First-principles data

r²SCAN run on PbSi3CGe3 (space group Amm2), +2.25% biaxial strain parallel to (010) finished: frequency of the lowest Γ-point optical mode (negative values denote imaginary frequencies) = 49.72 1/cm
r²SCAN run on Al4PAs3 (space group R3m), +1% biaxial strain parallel to (0001) finished: frequency of the lowest Γ-point optical mode (negative values denote imaginary frequencies) = 65.32 1/cm, orientation-averaged phonon thermal conductivity at 300 K = 57.02 W m⁻¹ K⁻¹, lattice thermal conductivity perpendicular to the c axis at 300 K = 64.29 W m⁻¹ K⁻¹, average κL at 300 K (isotopically pure) = 57.02 W m⁻¹ K⁻¹
HSE run on RbMgCl3 (space group Pm-3m), -1% biaxial strain in the (110) plane finished: frequency of the lowest Γ-point optical mode (negative values denote imaginary frequencies) = 66.65 1/cm
r²SCAN run on BaAu2GaGe (space group I-4m2), -0.75% biaxial strain in the (110) plane finished: frequency of the lowest Γ-point optical mode (negative values denote imaginary frequencies) = 56.33 1/cm
GGA-PBEsol run on Mg2STe (space group Pmn21), 1.5 GPa finished: frequency of the lowest Γ-point optical mode (negative values denote imaginary frequencies) = 41.83 1/cm
LDA run on L12 PtPd3 (space group Pm-3m) finished: frequency of the lowest Γ-point optical mode (negative values denote imaginary frequencies) = 141.8 1/cm
r²SCAN run on InAl4N3As2 (space group I-4m2) finished: frequency of the lowest Γ-point optical mode (negative values denote imaginary frequencies) = 42.63 1/cm
GGA-PBEsol run on BeCd3S3Se (space group P3m1), 1 GPa finished: frequency of the lowest Γ-point optical mode (negative values denote imaginary frequencies) = 30.73 1/cm